Simulation summary

When Ti$_{4}$NbCo (space group #123) is calculated with DFT (r2SCAN), the compression modulus is 134 GPa.